trigonal K3LuSb2O6 (P-3m1) was studied in r2SCAN, where its ab-plane effective electron mass equals 0.66 m0 and its electron m* (∥ c) equals 0.95 m0.
TlPb8O4Br9 (P4/n) was studied in r²SCAN+rVV10, where its ab-plane effective electron mass equals 0.84 m0 and its electron m* (∥ c) equals 0.86 m0.
Within r2SCAN, hexagonal La3CuSnS7 (P6_3) is found to have an ab-plane effective electron mass of 2.3 m0 and an electron m* (∥ c) of 0.61 m0.
Within r²SCAN+U, trigonal AgCoScF6 (P-31c) is found to have an ab-plane effective electron mass of 0.85 m0 and an electron m* (∥ c) of 0.86 m0.
Within r2SCAN, monoclinic aluminium niobate (C2/m) is found to have an electron effective mass along the b axis of 0.97 m0 and an electron effective mass along the a axis of 3.9 m0.
YAlWO6 (P-31c) was studied in r2SCAN, where its ab-plane effective electron mass equals 1.1 m0 and its electron m* (∥ c) equals 2.4 m0.
Nd2S3 (Pnma) was studied in r2SCAN, where its electron m* (∥ c) equals 0.39 m0, its electron effective mass along the b axis equals 0.41 m0 and its electron effective mass along the a axis equals 0.43 m0.
Within r2SCAN, rhombohedral KBaY(BO3)2 (R3m) is found to have an ab-plane effective electron mass of 0.64 m0 and an electron m* (∥ c) of 0.48 m0.